First-principles data

ScTa3Ru4 [Pmmm] by r2SCAN => lightness (L*) 77, a* -1, b* value -3, C* 3
Ni3C [R-3c] by r2SCAN => superconducting energy gap 0.023 meV, λL 62 nm, ξ 1800 nm, electronic heat capacity coefficient renormalised by electron-phonon coupling 8.7 mJ/(K² mol of formula units), spin-summed density of states at the Fermi energy 0.68 per eV per atom, unscreened plasma energy ħω_pl 3.7 eV
PbCsF3 [Amm2] by HSE06 with spin-orbit coupling => coefficient of the k-linear term in the conduction-band-edge spin splitting calculated with HSE06 1.76 eV Å, overall single-axis fraction of the CBM spin texture (HSE06) 54 %, HSE06 lowest direct band gap minus fundamental band gap, both including spin–orbit coupling 0.02 eV, HSE06 overall share of valence-band-edge spins along a single axis 54 %, valley splitting energy at the top of the valence band with the HSE06 hybrid functional 0.000 meV, proportion of Rashba-type spin texture at the CB edge calculated with HSE06 79 %
Zn2Au2Mg2La [R-3m] by r2SCAN => ΔHf -0.53 eV atom⁻¹
BiNiLa [F-43m] by r2SCAN (remark: signs depend on the cell's orientation) => linear EO (Pockels) coefficient r41 3.16 pm/V
SnInSb [P3m1] by r2SCAN+rVV10 => real permittivity ε′ at 633 nm -28, imaginary part of the dielectric function at 633 nm 25
Ba2RbSbO5 [Immm] by r2SCAN => V/N 17.8 Å³/atom
SnZr3N [Cmcm], fixed Ti3SnN cell by MACE-MPA-0 (machine-learned potential) => shear modulus (VRH average) 68.93 GPa, Hill-averaged Young's modulus 192.2 GPa, Poisson's ratio νH in the Hill approximation 0.394, longitudinal acoustic velocity (polycrystalline average) 6.639 km/s, transverse sound velocity vt of the polycrystalline aggregate 2.772 km/s, Debye temperature from elastic constants 378.1 K
Ti6Ir7Al16 [Fm-3m], Pd substituting for Ir (site 1 of 2), 1 in 7 by vdW-DF-cx (remark: doubtful: it includes the strain energy of another functional's geometry) => substitutional energy 0.15 eV
Ag3Pt8Y [R3m] by r2SCAN => free-carrier plasma energy without interband screening 4.61 eV, lowest principal unscreened plasma frequency 4.38 eV, localized surface plasmon resonance quality factor −ε1/ε2 at 633 nm 0.45, opaque-surface solar absorptance α_sol 32 %, light transmittance τv of a 10 nm layer 25 %, spectral width of the hyperbolic regime 0.00 eV
TlHgO5P [C2/c] by r2SCAN => m*h,b 0.95 m0, hole effective mass at 9° from the normal to the ab plane 1.8 m0, m* of holes at 9° from the a-axis 2.3 m0
Al8HfY3 [P3m1] by r2SCAN+SOC => V/N 19.4 Å³/atom
Zn5Au5Ba2 [Amm2] by r2SCAN (remark: metallic, and in good metals electrons carry most of the heat) => ratio of bulk modulus to shear modulus 3.15, longitudinal wave velocity 3.10 km/s, transverse speed of sound 1.46 km/s, average elastic wave velocity vm 1.65 km/s, Debye temperature θD 177 K, κL,min 0.44 W/m·K
YNd2Li3Se6 [C2/m] by r2SCAN => electron effective mass 0.45 m0
CsRbSe5 [Cm] by r2SCAN+rVV10 => average Bader volume per Cs atom 36.1 Å3, average Bader volume per Rb atom 28.8 Å3, average Bader volume per Se atom 31.8 Å3
alpha-Tb2S3, P_S, Wyckoff 4c, x = 0.12, y = 0.25, z = 0.94 by r2SCAN with HSE06 band edges (remark: 4f levels left out) => (1+/1-) charge transition level above the VBM 1.13 eV, (1+/1-) charge transition level below the CBM 0.19 eV